DFT results

At the r2SCAN meta-GGA level, RhV$_2$ in C2/m, no. 12 shows a bulk resistivity times mean free path along the axis where the product is largest of 28.5 ×10⁻¹⁶ Ω m².

According to r2SCAN meta-GGA, AuHfPt in I4mm, no. 107 has a C11 of 248 GPa, a C12 of 183 GPa, a C13 of 135 GPa, a C33 of 320 GPa, a C44 of 76.4 GPa and a C66 of 126 GPa.

At the r2SCAN+rVV10 level, the (100) surface of BaLa5Te8 in I-4 (ending in Te over 2 La and, on the other side, ending in Te over La) shows a mean surface energy γ of 0.64 J/m^2 and a mean direction-averaged surface stress (tensile positive) of 0.3 N/m.

At the GGA-PBEsol level, AgAuScY in P4mm, no. 99 (remark: without LO-TO splitting) shows a highest optical phonon frequency at Γ of 206 1/cm.